First-principles data

When layered RhLiO2 is calculated with DFT-PBEsol (remark: without LO-TO splitting), the highest phonon wavenumber at q = 0 (without LO–TO splitting) is 508 cm-1. We ran DFT-r2SCAN on ZnSn3S4 in #166 and found that its V/N is 22.3 Å3/atom.